Computed values

r²SCAN+rVV10 predicts that C11H14N2OS (P-1, triclinic) has a field gradient Vzz (O) of -15.5 ×10²¹ V/m², a field gradient's asymmetry (O) of 0.07, a quadrupole coupling size (O) of 9.57 MHz, a highest NQR line (O) of 2.87 MHz, a field gradient Vzz (S) of 20.3 ×10²¹ V/m² and a field gradient's asymmetry (S) of 0.76.